We ran HISS on trigonal CsLiGeF6 (space group P312, #149) (biaxially strained by +1.5% in the (0001) plane) and found that its calculated Eg^dir is 9.659 eV, its E_strain is 1.195 meV atom⁻¹ and its mean in-plane normal stress in the tension-positive convention is 0.735 GPa.
We ran r²SCAN on orthorhombic Cr2IrB2 (space group Immm, #71) and found that its B–B nearest-neighbor distance is 1.74 Å, its shortest Ir–B distance is 2.18 Å and its shortest Cr–B distance is 2.36 Å.